Calculated properties

MnPb2F11 [Ibam, no. 72] was studied in r²SCAN, where its Curie–Weiss θ equals -2.0 K. Within r2SCAN+rVV10, AgCa5Cl12 [C2/m, no. 12] is found to have a Curie–Weiss θ of 1.2 K. Within r²SCAN, Na3CrRh2Se6 [C2/m] is found to have a Curie–Weiss θ of -8.6 K. MnCaCl6 [C2, no. 5] was studied in r2SCAN+U+rVV10, where its Curie–Weiss θ equals 6.8 K.